First-principles data

When Ca1 In2 Zn9 in R3̄m is calculated with r²SCAN, the formation energy per atom is -0.11 eV atom⁻¹.
When CH₁₄CoN₁₁O₇ in I4₁md is calculated with r²SCAN+rVV10, the electric field gradient V_zz at Co is -1.02 ×10²¹ V/m², the η of the EFG at Co is 0.13, the modulus of the cobalt nuclear quadrupole coupling e²Qq/h is 10.4 MHz, the highest Co NQR frequency is 2.22 MHz, the electric field gradient V_zz at C is 1.48 ×10²¹ V/m² and the η of the EFG at C is 0.08.
We ran r²SCAN on SrInSn2 in P4/mmm and found that its Fermi-level DOS projected onto Sr 4d orbitals (per eV per Sr atom) is 0.45, its Fermi-level DOS projected onto In 5s orbitals (per eV per In atom) is 0.14, its Fermi-level DOS projected onto In 5p orbitals (per eV per In atom) is 0.18, its Fermi-level DOS projected onto Sn 5s orbitals (per eV per Sn atom) is 0.041 and its Fermi-level DOS projected onto Sn 5p orbitals (per eV per Sn atom) is 0.43.
When Ag3 Ni3 O8 Te1 in C2/m is calculated with r²SCAN, the lattice constant a is 10.35 Å, the lattice parameter b is 6.021 Å and the unit-cell parameter c is 7.245 Å.
We ran r²SCAN+U on Ca6 Ni5 O15 in P2₁ (T = 600 K) and found that its lattice thermal conductivity is 2.2 W/m·K, its monoisotopic lattice thermal conductivity is 2.2 W/m·K, its κ_lat (grain size 100 nm) is 2.0 W/m·K, its lattice component of thermal diffusivity is 0.65 mm²/s, its C_V is 3.38 MJ/(m³ K) and its heat-capacity-weighted relative anharmonic linewidth (% of phonon frequency) is 5.0.
We ran r²SCAN on Al3 Au1 Co2 in P4/mmm and found that its shortest Co–Al bond length is 2.44 Å and its shortest Au–Al bond length is 2.74 Å.
We ran r²SCAN on the (111) surface of Cu2 S3 Si1 Te1 Zn1 in Cm and found that its γ_surf is 0.46 J m-2.
When the (131) surface of Ca1 Pd6 Sb6 Sr2 Ti3 in Fdd2 is calculated with r²SCAN (remark: may be polar), the γ_surf is 0.96 J m-2.
We ran r²SCAN on Cr3 V1 W4 in P4/mmm (remark: metallic, and in good metals electrons carry most of the heat) and found that its bulk/shear modulus ratio is 2.29, its longitudinal wave velocity is 5.69 km/s, its transverse acoustic velocity is 2.99 km/s, its average speed of sound is 3.34 km/s, its Debye temperature is 414 K and its amorphous limit of the lattice thermal conductivity is 1.1 W/m·K.
We ran r²SCAN+U on Fe2 Na3 O6 Pd1 in C2/m and found that its convex hull distance ΔE_hull is 36 meV per atom and its mass density is 4.87 g/cm3.
We ran r²SCAN+rVV10 on AlGaAs₂(001) [P4̄m2] [zincblende (100)]/BaTiO₃(100) [Amm2], coincidence cell 2 and found that its work of separation W_sep is 1.32 J m-2, its shortest interfacial contact distance is 1.87 Å and its dipole potential step across the interface is 0.286 eV.
We ran GFN1-xTB (tight binding) on cobalt monosilicide in Pnma ((001)-plane biaxial strain: +2.4%) (remark: doubtful: it relaxed to a cell whose proportions differ from the given one's by over 8%) and found that its lowest zone-center optical phonon frequency (negative if imaginary) is 104.2 cm⁻¹.